DFT results

Within MPB, on r²SCAN with the gap of HSE06, triclinic Al₂MgSi₃O₁₀ (#2) is found to have a shortest wavelength with anomalous dispersion in a waveguide of 509 nm.